tetragonal BiCu16Zn7AlGe7S32 (P-42m, No. 111) | B3LYP | formation energy from the elements: -0.6 eV atom⁻¹